{"formula": "rhombohedral Mg2 Pt1 Zn3", "sg": "R-3m, rhombohedral", "xc": "hybrid DFT (HSE06)", "density of states within about 0.2 eV of the Fermi level [states/eV per atom]": 0.227}
{"formula": "rhombohedral Co2 Cu1 Si2", "sg": "R3m, rhombohedral", "xc": "DFT (r2SCAN)", "density of states within about 0.2 eV of the Fermi level [states/eV per atom]": 0.465}
{"formula": "HfPt2Ga", "sg": "P63/mmc", "xc": "SCAN", "density of states within about 0.2 eV of the Fermi level [states/eV per atom]": 0.367}
{"formula": "kotulskite (PdTe)", "sg": "P6_3/mmc, hexagonal", "case": "uniaxial strain ∥ [0001]: -0.75%", "xc": "DFT-PBEsol", "density of states within about 0.2 eV of the Fermi level [states/eV per atom]": 0.507, "energy relative to the unstrained cell [meV/atom]": 0.419, "uniaxial stress, positive in tension [GPa]": -0.916}
{"formula": "tetragonal Al2 Mo1 Ti3", "sg": "P4/mmm, tetragonal", "case": "P = 8 GPa", "xc": "hybrid DFT (HSE06)", "remark": "doubtful: the run may have ended in a false, metastable or unconverged electronic or spin state", "density of states within about 0.2 eV of the Fermi level [states/eV per atom]": 0.348}
{"formula": "tetragonal As1 In2 N1", "sg": "P-4m2, tetragonal", "case": "biaxially strained by -2.4% in the (001) plane", "xc": "AM05", "density of states within about 0.2 eV of the Fermi level [states/eV per atom]": 0.225, "mean Fermi velocity [10⁵ m/s]": 3.154}
{"formula": "cubic Au1 Nb6 Rh1", "sg": "Pm-3, cubic", "xc": "HSE03", "density of states within about 0.2 eV of the Fermi level [states/eV per atom]": 0.849, "shear modulus (Hill average) [GPa]": 87.50, "Young's modulus (Hill average) [GPa]": 230.5, "elastic constant C11 [GPa]": 387.0, "elastic constant C12 [GPa]": 121.5, "elastic constant C44 [GPa]": 65.79}
{"formula": "monoclinic Hf1 Se2 Sn1 Te2", "sg": "C2/m, monoclinic", "case": "biaxially strained by +1% in the (100) plane", "xc": "HSE12+SOC", "density of states within about 0.2 eV of the Fermi level [states/eV per atom]": 0.327}
{"formula": "tetragonal Ga2 Sc1 Zn2 (100) surface", "sg": "I4/mmm, tetragonal", "case": "7.8 Å thin film", "xc": "OFR2", "remark": "doubtful", "density of states within about 0.2 eV of the Fermi level [states/eV per atom]": 0.629}
{"formula": "trigonal Cr2 Mo4 Ta3", "sg": "P-3m1, trigonal", "case": "uniaxial strain ∥ [1-100]: +0.75%", "xc": "r²SCAN+SOC", "density of states within about 0.2 eV of the Fermi level [states/eV per atom]": 0.560}
{"formula": "Be4OsGe", "sg": "F-43m", "case": "on the lattice of Be4FeGe", "xc": "DFT (r2SCAN)", "density of states within about 0.2 eV of the Fermi level [states/eV per atom]": 0.116, "shear modulus (Hill average) [GPa]": 113.7, "Young's modulus (Hill average) [GPa]": 300.2, "elastic constant C11 [GPa]": 543.0, "elastic constant C44 [GPa]": 76.81, "Poisson's ratio (Hill average)": 0.320}
{"formula": "tetragonal Mo1 Pt4", "sg": "I4/mmm, tetragonal", "xc": "TM", "density of states within about 0.2 eV of the Fermi level [states/eV per atom]": 0.999}
{"formula": "alpha-AuTi3", "sg": "Pm-3m, cubic", "xc": "hybrid DFT (HSE06)", "density of states within about 0.2 eV of the Fermi level [states/eV per atom]": 1.074, "mean Fermi velocity [10⁵ m/s]": 2.427}
{"formula": "WPt5Cu4", "sg": "P4/mmm", "case": "(110) surface, 5.9 Å film", "xc": "vdW-DF", "density of states within about 0.2 eV of the Fermi level [states/eV per atom]": 0.729}
{"formula": "CaCdAl4", "sg": "F-43m", "xc": "DFT (LDA)", "density of states within about 0.2 eV of the Fermi level [states/eV per atom]": 0.489}
{"formula": "rhombohedral Ag2 In4 La1 Pd1 (10-10) surface", "sg": "R-3m, rhombohedral", "case": "6.7 Å thin film", "xc": "DFT-PBEsol", "density of states within about 0.2 eV of the Fermi level [states/eV per atom]": 0.581}